When Co4Pt5Cd in P4/mmm is calculated with PBEsol, the density of states within about 0.2 eV of the Fermi energy is 1.036 states/eV per atom, the near-E_F spin polarization is -60.58 %, the largest local spin magnetic moment μ_spin is 1.874 μB, the m_L (most magnetic element) is 0.084 μB, the VRH shear modulus G is 98.23 GPa and the Young's modulus (Voigt–Reuss–Hill average) is 257.8 GPa.

We ran r2SCAN on KNa4GaO4 in Pbca and found that its electron mass parallel to the c-axis is 0.39 m₀, its electron mass parallel to the a-axis is 0.39 m₀ and its effective electron mass in the b direction is 0.41 m₀.

We ran HLE17 on a sheet of Mg3Sn5O8 in Cmm2 (2 layers) and found that its calculated direct gap E_g,dir is 2.337 eV.

When Rb3Ba2NpSe6 in C2/m is calculated with r²SCAN+rVV10, the magnetization M is 0.00 μB/atom.

We ran PBEsol on Sr2PdAg in P4/mmm (remark: without LO-TO splitting) and found that its highest-frequency Γ mode without LO–TO splitting is 145 cm-1.

We ran r2SCAN on Ti4Co9Al3 in Pm-3m and found that its formation energy is -0.48 eV atom⁻¹.

We ran r2SCAN on Rh6SnSb in Fm-3m and found that its superconducting gap Δ is 0.12 meV, its relative spread of the superconducting gap is 73 %, its λ_L is 62 nm, its coherence length is 380 nm, its electronic specific heat coefficient γ including electron-phonon enhancement is 23 mJ/(K² mol of formula units) and its spin-summed Fermi-level DOS is 0.85 per eV per atom.

We ran PBEsol on RuCoAl in Cmcm (+1.6% biaxial strain in the (001) plane) (remark: without LO-TO splitting) and found that its highest-frequency Γ mode without LO–TO splitting is 417 cm-1.

We ran r²SCAN+rVV10 on RbLaSnSe3 in P21/m and found that its occupation n_4p per Rb atom is 6.0, its Rb 4p-band center vs. VBM (occupied states) is -11.06 eV, its occupation n_5d per La atom is 1.8, its occupation n_4f per La atom is 0.2, its La 4f-band center vs. VBM (occupied states) is -1.36 eV and its occupation n_5s per Sn atom is 1.7.

When MnNi3Ga2 in P-3m1 (-0.75% biaxial strain in the (0001) plane) is calculated with PBEsol, the lowest q = 0 optical phonon frequency ν_opt (minus sign if imaginary) is 100.1 cm-1.

When Ba2MgIn3 in Cm is calculated with r2SCAN, the average volume per atom is 33.1 A^3/atom.

When PtOF2 in Pca21 is calculated with r²SCAN and r²SCAN+rVV10 (remark: signs depend on the cell's orientation), the r13 is 3.17 pm/V, the r51 is 2.19 pm/V, the r23 is -1.61 pm/V, the r33 is 1.04 pm/V and the r42 is -0.92 pm/V.